First-principles data

## B2 YRh (Pm-3m)
r²SCAN results
net magnetic moment: 0.00 μB/formula unit

## CaLaNiCu3 (Cm)
r²SCAN results
total magnetic moment per formula unit: 0.00 μB

## Pb₂MnI₆ (P3̄1m, no. 162)
r2SCAN+rVV10 results
remark: other calculations of this phase find no net moment
magnetic moment: 5.00 μB per formula unit

## SrCu₇W₈O₃₂ (C2, no. 5)
r2SCAN+U results
remark: the magnetic order is undecided
total magnetic moment: 1.00 μB/formula unit

## CsLi₃Te₂ (C2/m, no. 12)
r²SCAN results
total spin moment: 0.00 μB per formula unit

## ZrMn₉O₁₅ (Cm, no. 8)
PBE+U results
remark: another spin order may be lower
magnetic moment: 37.0 μB per formula unit

## HgBa₂FeO₄ (P4/mmm, no. 123)
GGA-PBEsol results
remark: another spin order may be lower
total magnetic moment per formula unit: 3.22 μB

## Fe₅Co₂Pt₂Ni (P4mm, no. 99)
r²SCAN results
remark: another spin order may be lower
net magnetic moment: 20.06 μB per formula unit

## MnRh₆Zn₅ (Cmmm, no. 65)
r²SCAN results
total spin moment: 0.00 μB/formula unit

## C15 TaV2 (Fd-3m)
revPBE results
net magnetic moment: 0.00 μB per formula unit

## SrGd₂ThAs₄ (P2/c, no. 13)
r2SCAN+rVV10 results
remark: the magnetic order is undecided
total magnetic moment: 0.00 μB per formula unit

## Cs₂MnF₂Br₄ (I4/mmm, no. 139)
WC results
remark: another spin order may be lower
magnetic moment: 3.00 μB/formula unit